Computed values

- DyCrO3 (Pnma): r²SCAN+U (remark: without LO-TO splitting) maximum zone-center phonon frequency (no LO-TO splitting) 708 1/cm
- kumtyubeite (Ca₅Si₂O₈F₂): r2SCAN K_0 94 GPa
- Fe₇B₃ metallic glass: r2SCAN (remark: a learned potential made the glass) material density 7.148 g/cm³, ⟨CN⟩ 11.985, average bond length d_avg 2.412 Å, formation energy -0.021 eV/atom
- rhombohedral In₂CaAs₂O₇ (No. 155), Ir at the As position, 1 of 6 replaced: LDA (remark: doubtful: it includes the strain energy of another functional's geometry) substitution energy E_sub 4.12 eV
- tetragonal HfH₂(101)/cubic PtSn₂(111) junction: r²SCAN+rVV10 interfacial work of separation 1.41 J m⁻², shortest distance across the interface 2.38 Å, ΔΦ (HfH₂ relative to PtSn₂) -0.65 eV
- tetragonal PdZnSrGe₂ (No. 119), lattice parameters set to SrMgPdGe₂ values: r2SCAN ⟨d_NN⟩ 2.741 Å, ⟨d⟩ from the Zn site to its 4 NNs 2.591 Å
- monoclinic Na₃TlP₂O₈ (No. 12): r2SCAN hole effective mass along [010] 1.4 m_e, effective hole mass 10° away from the [101̄] direction 3.3 m_e, effective hole mass 22° away from the [101] direction 3.9 m_e
- orthorhombic bilayer strontium ruthenate (No. 68): r2SCAN (remark: the magnetic order is undecided) net spin moment 0.33 Bohr magnetons per atom
- monoclinic Au₂CuLa (No. 15): r2SCAN ΔH_f -0.60 eV/atom
- tetragonal EuLiPS₄ (No. 142): r2SCAN 5d-projected electron count per Eu site in the occupied bands 1.1, 4f-projected electron count per Eu site in the occupied bands 7.0, europium 4f band centre (filled states only, valence band top at zero) -0.09 eV, 3p-projected electron count per P site in the occupied bands 2.8, 3p-projected electron count per S site in the occupied bands 4.6, sulfur 3p band centre (filled states only, valence band top at zero) -4.40 eV
- monoclinic PtPd₂Rh₂Fe₄ (No. 12): HSE06 calculated VBM–CBM gap 0.00 eV
- monoclinic GaPt₆Ba₂Sb (No. 12): r2SCAN density of states at the Fermi level with spin-orbit coupling 0.32 per eV per atom